Within r²SCAN+U, MnW(PO4)2 (space group P21/m) is found to have a sizes of spin moments (with spin-orbit coupling, Mn) of 4.14 μB and a sizes of spin moments (with spin-orbit coupling, W) of 0.94 μB. orthorhombic Li2TlCrF8 (space group #65) was studied in r²SCAN+U, where its sizes of spin moments (with spin-orbit coupling, Cr) equals 2.39 μB and its net spin moment (with spin-orbit coupling) equals 3.00 μB per formula unit. monoclinic RbCrSbCl6 (space group #5) was studied in r²SCAN+U+rVV10, where its sizes of spin moments (with spin-orbit coupling, Cr) equals 3.44 μB. Within r2SCAN meta-GGA, cubic Ta2MoFe (space group #225) is found to have a sizes of spin moments (with spin-orbit coupling, Fe) of 1.33 μB. Within r²SCAN+U, orthorhombic Eu3Mn2CmO8 (space group #38) is found to have a sizes of spin moments (with spin-orbit coupling, Eu) of 6.33 μB, a sizes of spin moments (with spin-orbit coupling, Mn) of 3.36 μB, a sizes of spin moments (with spin-orbit coupling, Cm) of 6.14 μB and a net spin moment (with spin-orbit coupling) of 18.20 μB per formula unit. Within r²SCAN+rVV10, EuZrI6 (space group C2/c) is found to have a sizes of spin moments (with spin-orbit coupling, Eu) of 6.78 μB and a net spin moment (with spin-orbit coupling) of 6.98 μB per formula unit. rhombohedral Cs4AcU3Se8 (space group #166) was studied in r²SCAN+rVV10, where its sizes of spin moments (with spin-orbit coupling, U) equals 2.56 μB and its net spin moment (with spin-orbit coupling) equals 8.67 μB per formula unit. trigonal Np2H2I3Cl (space group #156) was studied in r²SCAN+rVV10, where its sizes of spin moments (with spin-orbit coupling, Np) equals 3.26 μB and its net spin moment (with spin-orbit coupling) equals 7.76 μB per formula unit.